First-principles data

We ran SevenNet-l3i5 (machine-learned potential) on MnNi2Al3 (space group P4/mmm) (remark: not the ground state) and found that its volume of the conventional unit cell (6 atoms) is 74.32 Å³.
We ran DFT-LDA on PbAl2GeI2 (space group #156) and found that its volume of the conventional unit cell (6 atoms) is 160.4 Å³ and its volume per atom is 26.74 Å³.
We ran GGA-PBEsol on InBN2 (space group #115) and found that its cell volume V is 39.50 Å³ and its number of atoms in the cell is 4.
When Hg2Cd3Se5 (space group #119) is calculated with Stillinger-Weber (force field), the unit cell volume is 557.3 Å³, the number of formula units Z is 2 and the volume per atom is 27.87 Å³.
When BiHf2Zn2Sb (space group #74) is calculated with GGA-PBEsol, the volume of the conventional unit cell (24 atoms) is 505.6 Å³ and the volume per atom is 21.07 Å³.
We ran rev-vdW-DF2 on Hf2IClBr4 (space group #6) and found that its cell volume is 246.5 Å³ and its number of formula units Z is 1.
When Ga4PbSrO8 (space group #44) is calculated with r²SCAN, the unit cell volume is 402.4 Å³ and the number of formula units Z is 2.
When ScInO3 (space group #161) is calculated with GGA-PBEsol, the conventional cell volume (hexagonal axes) is 364.3 Å³, the number of formula units Z is 6 and the volume per atom is 12.14 Å³.
We ran rev-vdW-DF2 on Sn3S5Te (space group #156) and found that its cell volume V is 219.3 Å³ and its number of formula units Z is 1.
We ran MACE-MPA-0 (machine-learned potential) on NiIr2Si6 (space group #71) and found that its unit-cell volume is 268.4 Å³, its number of formula units Z is 2 and its volume per atom is 14.91 Å³.
We ran GFN1-xTB (tight binding) on SnTi3O4 (space group #44) (remark: doubtful: it relaxed to a cell whose proportions differ from the given one's by over 8%) and found that its unit-cell volume (16 atoms) is 153.7 Å³.
We ran r²SCAN on Zn2CdS2Se (space group #156) and found that its volume of the unit cell is 135.1 Å³ and its number of formula units Z is 1.
We ran GGA-PBEsol on Ga2Al3P2N3 (space group R3m) and found that its unit cell volume (hexagonal axes) is 428.1 Å³ and its number of atoms in the cell is 30.
We ran GGA-PBEsol on Ba3Ta2O8 (space group R-3m) and found that its conventional cell volume (hexagonal axes) is 665.4 Å³, its number of formula units Z is 3 and its volume per atom is 17.06 Å³.
When Bi2PbS4 (space group #166) is calculated with HSE06+D3, the unit cell volume (hexagonal axes, Z = 3) is 522.9 Å³ and the volume per atom is 24.90 Å³.
We ran r²SCAN on NiPt3Co2 (space group #1) and found that its unit cell volume is 80.35 Å³ and its number of atoms in the cell is 6.
When In2TeS (space group R-3m) is calculated with GGA-PBE, the unit cell volume (hexagonal axes, 12 atoms) is 322.0 Å³.
We ran r2SCAN+rVV10 on WCs2Br6 (space group #139) and found that its cell volume (18 atoms) is 604.6 Å³ and its volume per atom is 33.59 Å³.
We ran GGA-PBEsol on La2Ru2CPb2 (space group #12) and found that its unit cell volume is 311.6 Å³, its number of atoms in the cell is 14 and its volume per atom is 22.26 Å³.
We ran rev-vdW-DF2 on ZnAs2Br2 (space group R-3m) and found that its conventional cell volume (hexagonal axes, Z = 3) is 386.4 Å³.
When Ag2S3 (space group #43) is calculated with PET-MAD-S 1.6 (machine-learned potential), the volume of the conventional unit cell (40 atoms) is 936.6 Å³.
We ran MACE-MPA-0 (machine-learned potential) on MgKAs (space group #186) and found that its unit-cell volume (Z = 2) is 201.0 Å³ and its volume per atom is 33.50 Å³.
We ran GGA-PBEsol on HfSiC2 (space group #160) and found that its unit cell volume (hexagonal axes, 12 atoms) is 155.4 Å³ and its volume per atom is 12.95 Å³.
When In2Co2Sr (space group #139) is calculated with BEEF-vdW, the volume of the unit cell (Z = 2) is 213.2 Å³.
We ran r2SCAN+D3(BJ) on AlGa2In3As6 (space group #5) and found that its cell volume V (Z = 2) is 603.6 Å³.
When ZrTiC2 (space group #123) is calculated with GGA-PBEsol, the unit cell volume is 45.60 Å³ and the number of formula units Z is 1.
We ran MACE-MPA-0 (machine-learned potential) on CaRbCsClI3 (space group #44) and found that its cell volume is 651.2 Å³ and its number of atoms in the cell is 14.
We ran GGA-PBEsol on GeSi7 (space group Amm2) and found that its unit-cell volume is 327.1 Å³ and its number of formula units Z is 2.
We ran r2SCAN+rVV10 on WMgTe2Cl2 (space group #156) and found that its unit cell volume (Z = 1) is 146.2 Å³.
When Li3PSe4 (space group #121) is calculated with HSE, the unit cell volume is 368.2 Å³ and the number of atoms in the cell is 16.
When B2 AuY (space group #221) is calculated with revPBE, the unit cell volume is 47.86 Å³ and the number of atoms in the cell is 2.
When tetragonal KN3 is calculated with B3LYP, the unit-cell volume is 279.4 Å³ and the number of atoms in the cell is 16.